Calculated properties

YAgTe2 (space group Amm2) | r²SCAN+rVV10 | λ_dip (reflectance) 430 nm | reflectance at the local minimum of the reflection spectrum 30 %
(SiO2)0.65(GeO2)0.35 glass | r²SCAN+rVV10 (remark: a learned potential made the glass) | density ρ 2.76 g/cm^3
Ho3Sc2S7 (space group Cm) | r²SCAN, with independent particles | extinction coefficient k of the film at 365 nm 0.56 | 365 nm refractive index (RI) of the film 3.40
MgGeTeO6 (space group P-31c), evaluated at temperature T = 300 K | r²SCAN | phonon frequency below which 50% of the heat is carried 95 cm^-1 | phonon frequency below which 90% of the heat is carried 209 cm^-1